DFT results

| Crystal | Space group | System | Method | Result |
|---|---|---|---|---|
| Cu3AsSe2S2 | C2, No. 5 | - | DFT (r2SCAN) | plasma energy ħω_p 1.22 eV; root-mean-square Fermi velocity 2.80 ×10⁵ m/s; ρλ 97.0 ×10⁻¹⁶ Ω m²; lowest Drude plasma frequency 1.12 eV; largest principal plasma frequency 1.27 eV; ρ_0λ along the best axis 89.0 ×10⁻¹⁶ Ω m² |
| IrPdIn2 | Fm-3m, No. 225 | - | DFT (r2SCAN) | DOS(E_F) (with SOC) 0.48 per eV per atom |
| Hf2Ir5Si3 | Cmc21, No. 36 | - | DFT (r2SCAN) | Hf 5d electron count per atom (filled states) 3.1; occupied Hf 5d band centre relative to E_F -3.64 eV; Ir 5d electron count per atom (filled states) 8.0; occupied Ir 5d band centre relative to E_F -3.90 eV; Si 3p electron count per atom (filled states) 2.8; occupied Si 3p band centre relative to E_F -5.31 eV |
| half-Heusler CePdBi | - | temp. 300 K | r2SCAN+rVV10 | lattice thermal conductivity κ_L 4.0 W/m·K; κ_lat without phonon-isotope scattering 4.0 W/m·K; lattice thermal conductivity at a grain size of 100 nm 2.8 W/m·K; thermal diffusivity α (lattice only) 2.6 mm²/s; isochoric heat capacity Cv 1.53 MJ/(m³ K); C_v-weighted anharmonic phonon linewidth as % of frequency 1.0 |
| MgRh4ZnGa2 | I-4m2, No. 119 | - | DFT (r2SCAN) | N(E) within ~0.4 eV of E_F 0.287 states/eV per atom; total energy with respect to the P4/mmm configuration with 100% unlike-atom pairs 8.776 meV/atom |
| BaAs2O6 | C2/c, No. 15 | - | DFT (r2SCAN) | Ba 5p electron count per atom (filled states) 5.9; mean energy of the filled barium 5p states measured from the valence band edge -9.92 eV; As 4s electron count per atom (filled states) 0.6; mean energy of the filled arsenic 4s states measured from the valence band edge -8.92 eV; As 4p electron count per atom (filled states) 1.2; mean energy of the filled arsenic 4p states measured from the valence band edge -4.89 eV |
| Bi5Os2O12 | C2/m, No. 12 | - | hybrid DFT (HSE06) | calculated E_g^dir 1.02 eV |
| Ag2PbP2O7 | P-1, No. 2 | - | r2SCAN + SOC | valence-band spin-splitting energy 0.00 meV; valence-band spin-splitting constant 0.00 eV Å; energy separation of the spin-split conduction bands 0.00 meV; SOC-induced spin-splitting parameter α (conduction band) 0.00 eV Å |
| KHTeOF4 | P21, No. 4 | - | DFT (r2SCAN) | absolute value of eQV_zz/h at the hydrogen nucleus 0.241 MHz; frequency of the uppermost H NQR line 0.187 MHz; EFG tensor eigenvalue V_zz for Te -57.7 ×10²¹ V/m²; Te quadrupolar asymmetry parameter η_Q 0.06; EFG tensor eigenvalue V_zz for O -13.1 ×10²¹ V/m²; O quadrupolar asymmetry parameter η_Q 0.92 |
| Rb2AuBr7 | I4/mmm, No. 139 | - | DFT (r2SCAN) | formation energy from the elements -1.06 eV/atom |
| CrGa3 | P42/mnm, No. 136 | - | DFT (r2SCAN) | calculated band gap 0.23 eV |
| La2RuIrB2N2 | P-4m2, No. 115 | - | DFT (r2SCAN) | stiffness matrix element C11 248 GPa; stiffness matrix element C12 162 GPa; stiffness matrix element C13 137 GPa; stiffness matrix element C33 301 GPa; stiffness matrix element C44 73.3 GPa; stiffness matrix element C66 102 GPa |
| YScGa4 | Immm, No. 71 | - | DFT (r2SCAN) | Ga–Ga nearest-neighbor distance 2.39 Å; distance between the nearest scandium and gallium atoms 3.08 Å; distance between the nearest yttrium and gallium atoms 3.09 Å |
| GaAl2N3 | Cc, No. 9 | N antisite on the Ga site, at the chemical potential limit most favorable to the defect | r2SCAN with HSE06 band edges | formation energy in the +2 charge state with the Fermi level at the valence band maximum 6.02 eV; formation energy in the +1 charge state with the Fermi level at the valence band maximum 7.16 eV; formation energy in the 0 charge state with the Fermi level at the valence band maximum 9.33 eV; formation energy in the -1 charge state with the Fermi level at the valence band maximum 11.86 eV; formation energy in the -2 charge state with the Fermi level at the valence band maximum 15.96 eV |
| PdRuF6 | P-31c, No. 163 | - | DFT (r2SCAN) | energy above the convex hull 7 meV/atom; E_coh 3.74 eV/atom; mass per unit volume 5.15 g/cm3 |
| Mg4Ag2In5 | P2/m | (001) surface, ending in MgIn over In and, on the other side, ending in In over Ag | DFT (r2SCAN) | mean surface energy γ 0.65 J/m2; mean direction-averaged surface stress (tensile positive) 1.0 N/m |
| Bi2NiS5 | P-1 | - | r2SCAN+rVV10 | average volume per atom 22.5 Å^3/atom |
| Cu2CdSnTe2S2 | I-42m | random alloy | r2SCAN+rVV10 | ΔH_mix 31.9 meV/atom; interaction parameter Ω 0.255 eV per shared site; mass per unit volume 5.63 g/cm3; deviation from Vegard's law, (V − V_Vegard)/V_Vegard -0.3 % |
| La2PdSe3 | Pnma, No. 62 | - | r2SCAN+rVV10 | average volume per atom 24.8 Å^3/atom |
| InGaSb2(100) [P-4m2] [zincblende (110)] on a Sr3SiO5(101) [P4/ncc] substrate | - | - | r2SCAN+rVV10 with HSE06 band edges | valence band offset of InGaSb2 with respect to Sr3SiO5 2.77 eV; conduction band offset of InGaSb2 with respect to Sr3SiO5 -2.73 eV |
| Y2Ti4Ga3C3 | C2/c, No. 15 | - | DFT (r2SCAN) | EFG tensor eigenvalue V_zz for Y 4.86 ×10²¹ V/m²; Y quadrupolar asymmetry parameter η_Q 0.24 |
| Ca2InRuO6 | C2/m, No. 12 | - | DFT (r2SCAN) | O 2p electron count per atom (filled states) 5.0; mean energy of the filled oxygen 2p states measured from the valence band edge -2.75 eV |
| Fe6GaGe | Fm-3m, No. 225 | double counting: fixed, kelvin: 1200 | r2SCAN+DMFT at 1200 K with a fixed double counting, paramagnetic | charge gap of the paramagnetic DMFT solution 0.0 eV; largest PM-state long-lived site magnetic moment along one axis calculated with DMFT 1.74 μ_B |
| Ag3At2Cl | Imm2, No. 44 | - | DFT (r2SCAN) | r2SCAN band gap without spin-orbit coupling 0.75 eV |